compound  symmetry  functional  remark  result
Li2OsCl6  R-3  LDA  another spin order may be lower  total magnetic moment 2.01 μB per formula unit
monoclinic In2CrN3  C2/m  LDA  -  net magnetic moment 0.00 μB/formula unit
Li2CuSn  Fm-3m  r2SCAN  -  magnetic moment per formula unit 0.00 μB
trigonal NiGa2O4  P-3m1  TASK  another spin order may be lower  total spin moment per formula unit 2.00 μB
orthorhombic NdThCo4  Pmmm  r2SCAN  4f moments left out  magnetic moment 0.00 μB/formula unit
FeMo  Pm-3m  LDA  another spin order may be lower  total spin moment 1.83 μB per formula unit
orthorhombic Bi2ZrF11  Ibam  r2SCAN  -  magnetic moment per formula unit 0.00 μB
orthorhombic InAlF4  Ama2  PBE  -  total magnetic moment per formula unit 0.00 μB
tetragonal Ba2RhH4  I4/mmm  r2SCAN+rVV10  -  total spin moment per formula unit 0.00 μB
orthorhombic LaLuTe6  Amm2  r2SCAN+rVV10  -  magnetic moment per formula unit 0.00 μB
NiAs-type ZrTe  -  r2SCAN  -  net magnetic moment 0.00 μB/formula unit
Mg3OsH6  Amm2  r2SCAN  -  net moment 0.00 μB/formula unit
orthorhombic Dy3Co2Ga9  Immm  r2SCAN  4f moments left out  total magnetic moment 0.00 μB per formula unit
triclinic Y15CdIn15SiO48  P1  HSE06  -  net magnetic moment 0.00 μB per formula unit
tetragonal Cs2MnF2Cl4  I4/mmm  HSE06  other calculations of this phase find no net moment  net moment 3.00 μB/formula unit
hexagonal MoReSe4  P-6m2  WC  -  total magnetic moment 0.00 μB/formula unit
CdSiAs2  Pca21  r2SCAN  -  total spin moment 0.00 μB per formula unit
HgZnI4  P-4m2  rev-vdW-DF2  -  net magnetic moment 0.00 μB per formula unit
rhombohedral Ba3Pd8  R3m  r2SCAN  -  net magnetic moment 0.00 μB/formula unit
trigonal AlCo5Ni4  P3m1  PBEsol  another spin order may be lower  magnetic moment 9.57 μB/formula unit
NiGa2S4  C2/m  OFR2  -  magnetic moment per formula unit 0.00 μB
tetragonal LiFeP  P4/nmm  r2SCAN  -  total magnetic moment 0.00 μB per formula unit
rhombohedral Cu2Cr3TiS8  R-3m  r2SCAN  -  total spin moment 8.16 μB per formula unit
alpha-AgGaO2  R-3m  r2SCAN+rVV10  -  magnetic moment 0.00 μB/formula unit